Computed values

At the r2SCAN+U level, rhombohedral AgNiAsO₄ (R3̄) shows a maximum local magnetic moment of 1.71 μB, a magnetic polarization J of 0.00 T and an energy by which FM order is favored over the best competing order of -4 meV per magnetic atom.
According to r2SCAN, monoclinic AgCoF₅ (C2/c) has a maximum local magnetic moment of 2.99 μB and a magnetic polarization J of 0.00 T.
According to PBE, rhombohedral CuCl₉ (R3̄) has a maximum local magnetic moment of 0.64 μB, a magnetic polarization J of 0.00 T and an energy by which FM order is favored over the best competing order of -6.9 meV per magnetic atom.
At the r2SCAN+U level, cubic Fe₂Sc₃B₃O₁₂ (Ia3̄d) shows a maximum local magnetic moment of 3.99 μB, a magnetic polarization J of 0.00 T and an energy by which FM order is favored over the best competing order of -11 meV per magnetic atom.
According to r2SCAN, rhombohedral CaOs₂O₆ (R32) has a maximum local magnetic moment of 0.98 μB and a magnetic polarization J of 0.00 T.
According to r2SCAN, Sr2RuVO6 (Fm-3m) has a maximum local magnetic moment of 0.93 μB, a magnetic polarization J of 0.10 T and an unsigned degree of spin polarisation at E_F of 100 %.
At the r2SCAN+rVV10 level, tetragonal KMnTe₂ (I4̄m2) shows a maximum local magnetic moment of 4.12 μB, a magnetic polarization J of 0.36 T, an unsigned degree of spin polarisation at E_F of 100 % and an energy by which FM order is favored over the best competing order of 29.6 meV per magnetic atom.
At the r2SCAN+rVV10 level, Ag3HgCl6 (P21/c) shows a maximum local magnetic moment of 0.35 μB, a magnetic polarization J of 0.00 T and an energy by which FM order is favored over the best competing order of -2.3 meV per magnetic atom.